Computed values

Q: What does r2SCAN+rVV10 give for C12H16CoN6O2S2 (space group P-1)?
A: The electron mass (at 18° from [10−1]) is 12 m_e, the electron mass (at 12° from [101]) is 34 m_e and the electron mass (at 14° from the normal to the ac plane) is 45 m_e.